DFT results

According to r²SCAN, Ti2V4Ge3C3 in C2/c, monoclinic has a formation enthalpy of -0.7 eV/atom.